Calculated properties

With r²SCAN+U, we obtain for NaCo(CO3)(PO4) [P21] a distance to the convex hull of 89 meV/atom and a ρ of 2.87 g/cm3.

Calculations on Ca7SeCl12 [R-3] with r²SCAN+rVV10 yield a distance to the convex hull of 42 meV/atom, a cohesive energy of 4.42 eV per atom and a ρ of 2.25 g/cm3.

Calculations on rubidium tetrachloroplatinate (Rb2PtCl4) [P4/mmm] with r²SCAN+rVV10 yield a distance to the convex hull of 28 meV/atom, a cohesive energy of 3.49 eV per atom, a ρ of 3.86 g/cm3 and a DFT+SOC formation energy of -1.617 eV per atom.

With r²SCAN+rVV10, we obtain for Tl2TeBr6 [P4/mnc] a distance to the convex hull of 0.0 meV/atom, a cohesive energy of 2.47 eV per atom, a ρ of 5.79 g/cm3 and a DFT+SOC formation energy of -0.635 eV per atom.